compound, space group, system, method, result
chalcopyrite ZnGeSb2 (1 0 1), "I-42d, No. 122", "a half layer of Sb termination above Zn, Sb and Ge", r²SCAN+rVV10, out-of-plane displacement of outer antimony atoms (positive away from the slab centre) -0.18 Å
Cl18 Nb6 Tl2 V1 (01-12), "R-3, No. 148", Tl termination above Cl, r²SCAN+U, out-of-plane displacement of outer thallium atoms (positive away from the slab centre) -0.28 Å
In4 Ir4 Sr3 (1 1 0), "I-43m, No. 217", a half layer of Sr termination above In, r²SCAN, out-of-plane displacement of outer strontium atoms (positive away from the slab centre) -0.10 Å
Ca(H2PO4)2·H2O (-1 2 3), "P-1, No. 2", "H termination above H (out of CaH4O5), O (out of HPO2), H2O (out of CaH4O5), O (out of PO2), PO (out of PO2), H, CaH2O4 (out of CaH4O5), HPO (out of HPO2), HPO2, CaH3O5 (out of CaH4O5) and PO2", r²SCAN+rVV10, out-of-plane displacement of outer hydrogen atoms (positive away from the slab centre) 0.03 Å
double perovskite Sr2CaTeO6 (0 1 0), -, O termination above O and SrO, r²SCAN, out-of-plane displacement of outer oxygen atoms (positive away from the slab centre) -0.34 Å
Ca1 Hg2 (10-11), "P6/mmm, No. 191", Hg termination above Ca, r²SCAN, out-of-plane displacement of outer mercury atoms (positive away from the slab centre) -0.15 Å
B4 Os1 Pu1 (0 1 0), "Cmmm, No. 65", Pu termination above 2 B, r²SCAN, out-of-plane displacement of outer plutonium atoms (positive away from the slab centre) 0.04 Å
Cs1 Cu5 Se3 (1 0 1), "Pmma, No. 51", Cu termination above Se, r²SCAN, out-of-plane displacement of outer copper atoms (positive away from the slab centre) -0.52 Å
Ti5Ga2C3, R-3m, "(01-12) surface, ending in Ga over Ti, Ti, C and TiC", r²SCAN, out-of-plane displacement of outer gallium atoms (positive away from the slab centre) -0.37 Å
Nb10 Si7 (0001), "P-31m, No. 162", a half layer of Nb2Si termination above 3 Si, r²SCAN, out-of-plane displacement of outer niobium atoms (positive away from the slab centre) -0.16 Å; out-of-plane displacement of outer silicon atoms (positive away from the slab centre) 0.15 Å
monoclinic NbTe2, C2/m, "(40-1) surface, ending in Te over Te, Te, Nb and Nb", r²SCAN+rVV10, out-of-plane displacement of outer tellurium atoms (positive away from the slab centre) -0.37 Å
Bi2 O1 Sr3 (0 1 0), "Cmcm, No. 63", Sr termination above Bi, r²SCAN+rVV10, out-of-plane displacement of outer strontium atoms (positive away from the slab centre) -0.18 Å
Ba6 Mn5 O16 (0 1 0), "Cmce, No. 64", "BaO (out of BaMnO) termination above MnO, 2 O, BaO, Mn (out of BaMnO) and BaO", r²SCAN+U, out-of-plane displacement of outer barium atoms (positive away from the slab centre) -0.11 Å; out-of-plane displacement of outer oxygen atoms (positive away from the slab centre) -0.04 Å
Bi1 K1 P2 S6 (1 0 0), "P2_1, No. 4", S termination above S, r²SCAN, out-of-plane displacement of outer sulfur atoms (positive away from the slab centre) -0.09 Å
Ga1 O9 P3 (0 1 0), "P2_1/c, No. 14", O termination above PO, r²SCAN, out-of-plane displacement of outer oxygen atoms (positive away from the slab centre) 0.15 Å
delta-GeS2 (1 0 1), -, "S termination above Ge, S, S, GeS and S", r²SCAN+rVV10, out-of-plane displacement of outer sulfur atoms (positive away from the slab centre) 0.00 Å
CaTi4(PO4)6, R-3, "(0001) surface, ending in Ti over 3 O", r²SCAN, out-of-plane displacement of outer titanium atoms (positive away from the slab centre) -0.66 Å
Ga1 Pd1 Sc1 (1 0 1), "Pnma, No. 62", Ga termination above Pd, r²SCAN, out-of-plane displacement of outer gallium atoms (positive away from the slab centre) -0.30 Å
CdSiN2, Pna21, "(110) surface, ending in CdN over Cd", r²SCAN, out-of-plane displacement of outer cadmium atoms (positive away from the slab centre) 0.17 Å; out-of-plane displacement of outer nitrogen atoms (positive away from the slab centre) 0.10 Å
P1 Sn3 Zr5 (10-11), "P6_3/mcm, No. 193", a half layer of Zr2P termination above ZrSn, r²SCAN, out-of-plane displacement of outer zirconium atoms (positive away from the slab centre) -0.32 Å; out-of-plane displacement of outer phosphorus atoms (positive away from the slab centre) 0.33 Å
Ba1 Pt2 S3 (1 0 0), "P4_12_12, No. 92", Pt termination above S, r²SCAN, out-of-plane displacement of outer platinum atoms (positive away from the slab centre) -0.24 Å
CaCu2S2, P-3m1, "(0001) surface, ending in Cu over S", r²SCAN, out-of-plane displacement of outer copper atoms (positive away from the slab centre) -0.37 Å
La4 O12 Ti3 (0001), "R-3, No. 148", La termination above 3 O, r²SCAN, out-of-plane displacement of outer lanthanum atoms (positive away from the slab centre) -0.25 Å
Mg3 O11 Ta6 (10-10), "P-3m1, No. 164", a half layer of O termination above MgO, r²SCAN, out-of-plane displacement of outer oxygen atoms (positive away from the slab centre) -0.10 Å
Sc3Co2Si3, Cmcm, "(100) surface, ending in Sc3Co2Si3 over Sc3Co2Si3", r²SCAN, out-of-plane displacement of outer scandium atoms (positive away from the slab centre) -0.06 Å; out-of-plane displacement of outer cobalt atoms (positive away from the slab centre) -0.10 Å
Cr5 Ge3 (1 0 0), "I4/mcm, No. 140", Cr termination above Ge, r²SCAN, out-of-plane displacement of outer chromium atoms (positive away from the slab centre) -0.32 Å
Mo1 N1 Ta1 (1 0 0), "P4/nmm, No. 129", a half layer of Mo1 N1 Ta1 termination above Mo1 N1 Ta1, r²SCAN, out-of-plane displacement of outer tantalum atoms (positive away from the slab centre) -0.38 Å; out-of-plane displacement of outer molybdenum atoms (positive away from the slab centre) -0.11 Å; out-of-plane displacement of outer nitrogen atoms (positive away from the slab centre) -0.12 Å
O4 Rh1 Sr2 (0 0 1), "I4_1/acd, No. 142", O termination above Sr, r²SCAN, out-of-plane displacement of outer oxygen atoms (positive away from the slab centre) 0.00 Å
ZnIn2SnAs4, I-42m, "(101) surface, ending in half a plane of Zn over As", r²SCAN+rVV10, out-of-plane displacement of outer zinc atoms (positive away from the slab centre) -1.00 Å
Al2 Ba3 Sn2 (0 1 3), "Immm, No. 71", Ba termination above Al, r²SCAN, out-of-plane displacement of outer barium atoms (positive away from the slab centre) -0.20 Å
Fe5Al2Si, I4/mmm, "(101) surface, ending in half a plane of Fe over Fe and Al", r²SCAN, out-of-plane displacement of outer iron atoms (positive away from the slab centre) -0.24 Å
SbTe2Se6, C2/m, "(20-1) surface, ending in 3 Se over SbTe2", r²SCAN+rVV10, out-of-plane displacement of outer selenium atoms (positive away from the slab centre) 0.00 Å